Computed values

Formula, Space group, Theory, Remark, Total magnetization per formula unit [Bohr magnetons]
AcS, "Fm-3m, no. 225", r2SCAN meta-GGA, -, 0.00
Ge2Te3, "C2/m, no. 12", r2SCAN meta-GGA, -, 0.00
Sr24AgSi7O8, "Pm, no. 6", r²SCAN+rVV10, -, 0.00
HfMo2CrN4, "P3m1, no. 156", v2-sregTM, another spin order may be lower, 2.47
Na12B3N7, "P1, no. 1", r2SCAN meta-GGA, -, 0.00
CrMn2Ni, "Fm-3m, no. 225", r2SCAN meta-GGA, another spin order may be lower, 12.02
alpha-MnMoO4, "C2/m, no. 12", optB88-vdW, in its own antiferromagnetic order, 0.00
La3Ga5SiO14, P3, r2SCAN meta-GGA, -, 0.00
Ti7F27, "R-3, no. 148", r²SCAN+U, the magnetic order is undecided, 1.00
CsZnInTe3, "Amm2, no. 38", r2SCAN meta-GGA, -, 0.00
BiBeI4, "P422, no. 89", r²SCAN+rVV10, -, 0.00
LaFe6Al6, "Immm, no. 71", r2SCAN meta-GGA, -, 12.98
FeSnAs, P4/nmm, r²SCAN+rVV10, the magnetic order is undecided, 2.59
ZnCuP2O7, "P1, no. 1", DFT (PBEsol), another spin order may be lower, 1.00
MnTi2N3, "Cm, no. 8", r2SCAN meta-GGA, the magnetic order is undecided, 0.00
Ca2CuAl4Ge2, "I4/mmm, no. 139", r2SCAN meta-GGA, -, 0.00
K2Be3O3S, "P321, no. 150", r²SCAN+rVV10, -, 0.00
FePd, "P63/mmc, no. 194", DFT-LDA, another spin order may be lower, 3.09
SrSn2F6, "Cmcm, no. 63", r²SCAN+rVV10, -, 0.00
Ta6Au7C4, "R3m, no. 160", r2SCAN meta-GGA, -, 0.00
AgMnO2, "P2/c, no. 13", GAM, -, 0.00
Hf5TiRu4, "P4/mmm, no. 123", r2SCAN meta-GGA, -, 0.00
PdPaI6, "C2/m, no. 12", r²SCAN+rVV10, -, 0.00
HfMn2, "P63/mmc, no. 194", HSE03, doubtful; other calculations of this phase find no net moment, 2.63